First-principles data

r²SCAN predicts that Ca<sub>3</sub>Cu<sub>2</sub>Sb<sub>3</sub> (Cmcm) has an EFG V<sub>zz</sub> (Cu) of 1.57 ×10²¹ V/m², an EFG asymmetry parameter η at the Cu site of 0.15, a magnitude of the Cu quadrupole coupling constant of 8.38 MHz and a frequency of the uppermost Cu NQR line of 4.20 MHz.
r²SCAN gives Bi<sub>10</sub>Mo<sub>3</sub>O<sub>24</sub> (C2) an rms vibrational amplitude of bismuth along a single axis at T = 298 K of 0.094 Å, an rms vibrational amplitude of molybdenum along a single axis at T = 298 K of 0.102 Å and an rms vibrational amplitude of oxygen along a single axis at T = 298 K of 0.135 Å.
r²SCAN shifted to the HSE06 gap predicts that Ca2ZnZrS5 (Cmc21) has a theoretical E<sub>onset</sub> − E<sub>g</sub> of 0.42 eV, a lowest photon energy with direct absorption coefficient α<sub>dir</sub> ≥ 10 μm⁻¹ of 3.33 eV, an absorption coefficient at 589 nm from direct transitions of 0.50 per μm and a η<sub>max</sub> of an ideal 0.5 μm thick solar cell (direct transitions only) of 15.0 %.
RPBE gives a (0001) slab of Hf<sub>2</sub>Al<sub>3</sub>C<sub>4</sub> (P6<sub>3</sub>/mmc) a RPBE ΔE<sub>ads</sub>(*N) of -0.62 eV.
r²SCAN gives Fe<sub>5</sub>Co<sub>3</sub> (P4/mmm) an absorption cross section per unit volume of a small sphere in water from 400 to 700 nm of 13 μm²/μm³ and an absorption cross section per unit volume of a small sphere in water from 700 to 1350 nm of 5.8 μm²/μm³.
r²SCAN predicts that CaYIn (P3m1) has an average Bader volume of Ca of 16.3 Å³, an average Bader volume of Y of 21.8 Å³ and an average Bader volume of In of 50.4 Å³.
r²SCAN gives Ti<sub>2</sub>Ge (P6<sub>3</sub>/mmc) a real part of the relative permittivity at 633 nm of 1.1 and an ε<sub>2</sub> at 633 nm of 19.
r²SCAN+U predicts that layered LiFe(SO<sub>4</sub>)(OH) has a magnitude of the S quadrupole coupling constant of 1.73 MHz and a frequency of the uppermost S NQR line of 0.911 MHz.